Formula, Symmetry, System, Theory, Remark, Result, measured
amorphous Al46K25Si16Sr13 oxide, -, -, r2SCAN+rVV10, a learned potential made the glass, Cahill-Pohl minimum thermal conductivity at 300 K 0.93 W/(m K); Cahill-Pohl minimum thermal conductivity at high temperature 1.0 W/(m K); longitudinal speed of sound 5.47 km/s; transverse speed of sound 3.03 km/s, -
Ti6RuTe2, "P-62m, No. 189", -, r2SCAN, -, volume 17.8 Å³/atom, -
Ti2Ag5, "I4/mmm, No. 139", under uniaxial strain of +1.5% in the [100] direction, PET-OMat-S (machine-learned potential), -, volume 17.7 Å³/atom, -
Mg4MnSe5, I-4, -, r2SCAN+rVV10, the magnetic order is undecided, largest atomic moment 4.32 μB; magnetisation 0.00 T; lead of parallel spins over the best other order 0.0 meV per magnetic atom, -
PbBe2(PO4)2, "P2_1/c, No. 14", -, r2SCAN, -, energy above hull 0.0 meV/atom; cohesive energy 5.62 eV/atom; density 4.48 g/cm³; formation energy with spin-orbit coupling -2.522 eV/atom, "density = 4.504 g/cm³ (hurlbutite type, calculated from X-ray cell, X-ray diffraction)"
AgInCr4Te8, "F-43m, No. 216", -, r2SCAN+rVV10, -, "band centre from the Fermi level (filled shells, Cr 3d) -2.34 eV; electrons per atom (filled shells, Te 5s) 1.8; band centre from the Fermi level (filled shells, Te 5s) -11.37 eV; electrons per atom (filled shells, Te 5p) 4.5; band centre from the Fermi level (filled shells, Te 5p) -2.94 eV", -
Sc8Se6Te5S, Pm, -, MACE-MPA-0+D3(BJ) (machine-learned potential), -, energy of formation -1.49 eV/atom, -
Tb2HfAl9(113), "P4/mmm, No. 123", -, r2SCAN, -, surface energy 1.28 J/m2, -
AgPb2Br5, "C2/c, No. 15", electrons in the conduction band, HSE06 + spin-orbit coupling, -, Seebeck coefficient at 900 K (doping 1e+18 per cm³) -725 μV/K; Seebeck coefficient at 900 K (doping 1e+19 per cm³) -527 μV/K; Seebeck coefficient at 900 K (doping 1e+20 per cm³) -328 μV/K; Seebeck coefficient at 900 K (doping 1e+21 per cm³) -128 μV/K, -
LiScCuAl, "F-43m, No. 216", lattice parameters set to LiScAuAl values, PBEsol, -, lowest optical phonon at the zone centre (negative if imaginary) 164.2 cm⁻¹, -
AgCu7, P2/m, "Cd substituting for Cu (site 5 of 5), 1 in 28", BEEF-vdW, -, density of states within about 0.4 eV of the Fermi level 0.287 states/eV per atom, -
Ti2MnPt, "P4/mmm, No. 123", -, r2SCAN, "metallic, and in good metals electrons carry most of the heat", electronic thermal conductivity by Wiedemann Franz at 300 K 28 W/(m K); bulk over shear modulus 2.70; longitudinal sound speed 5.50 km/s; transverse sound speed 2.74 km/s; mean sound speed 3.07 km/s; Debye temperature 377 K; minimum lattice thermal conductivity 1.0 W/(m K), -
B2 HfRu, Pm-3m, -, r2SCAN, -, bulk modulus 209 GPa, -
CaMg30NiO32, "P4/mmm, No. 123", -, r2SCAN+U, -, other spins edge below the valence band top 0.44 eV; other spins edge above the conduction band bottom 0.76 eV, -
RbYS2, R-3m, -, r2SCAN+rVV10 and r2SCAN, -, electron Frohlich coupling 1.94; electron polaron binding 73 meV; electron polaron mass 0.83 m_e; hole Frohlich coupling 2.33; hole polaron binding 87 meV; hole polaron mass 1.4 m_e, -
orthorhombic chromium(III) vanadate, "Cmcm, No. 63", -, r2SCAN+U, -, rms displacement along one axis at 0 K (Cr) 0.037 Å; rms displacement along one axis at 0 K (V) 0.036 Å; rms displacement along one axis at 0 K (O) 0.055 Å, -
wurtz-stannite Ag2CdGeS4, -, "neutral S vacancy, 2a site (0, 0.68, 0.32), S-rich conditions", r2SCAN, -, defect formation energy 1.84 eV, -
C12H12N2O16Yb2, "P-1, No. 2", -, r2SCAN+rVV10, -, "electrons per atom (filled shells, Yb 4f) 13; band centre from the valence band top (filled shells, Yb 4f) -1.34 eV; electrons per atom (filled shells, C 2p) 2.2; band centre from the valence band top (filled shells, C 2p) -5.61 eV; electrons per atom (filled shells, O 2p) 4.7; band centre from the valence band top (filled shells, O 2p) -3.29 eV", -
In4AlAs5, "Imm2, No. 44", -, HSE06, -, calculated smallest direct gap 0.794 eV, -
Nb2CSb, "R-3m, No. 166", -, PBEsol, -, density of states within about 0.4 eV of the Fermi level 0.636 states/eV per atom, -
hexagonal antiperovskite Ba3SbN, P63/mmc, holes, r2SCAN + spin-orbit coupling, "The undoped crystal's own electrons and holes change the coefficient by 10 μV/K or more up to 10¹⁸ per cm³ at 900 K, and the second set's often at heavier doping and lower temperature too. Those values hang on the gap, and on giving electrons and holes the same relaxation time. r2SCAN usually makes a gap too narrow. HSE06 gives these bands a gap of 1.30 eV", highest power factor over relaxation time (300 K) 5.1 ×10¹⁰ W/(m K² s); highest power factor over relaxation time (600 K) 14 ×10¹⁰ W/(m K² s); highest power factor over relaxation time (900 K) 23 ×10¹⁰ W/(m K² s), -
Pd2As, "Cmc2_1, No. 36", -, r2SCAN + spin-orbit coupling, "The undoped crystal's own electrons and holes change the coefficient by 10 μV/K or more up to 10²¹ per cm³ at 300 K, up to 10²¹ at 600 K and up to 10²¹ at 900 K, and the second set's often at heavier doping and lower temperature too. Those values, of which some even have their sign reversed, hang on the overlap, and on giving electrons and holes the same relaxation time. r2SCAN can close a real gap. HSE06 gives these bands no gap", "undoped conductivity over relaxation time (c, 300 K) 150 ×10¹⁸ per Ω m s; undoped conductivity over relaxation time (c, 600 K) 160 ×10¹⁸ per Ω m s; undoped conductivity over relaxation time (c, 900 K) 170 ×10¹⁸ per Ω m s", -
ZrTi2N3, "P4/mmm, No. 123", -, PBEsol, -, elastic constant C33 593.4 GPa; elastic constant C44 145.7 GPa; Poisson's ratio (Hill average) 0.232; longitudinal speed of sound in a polycrystal 9.163 km/s; transverse speed of sound in a polycrystal 5.412 km/s; elastic Debye temperature 821.4 K, -
lithium borocarbide, "I4_1md, No. 109", -, r2SCAN, -, shear modulus 159 GPa; Young's modulus 378 GPa, -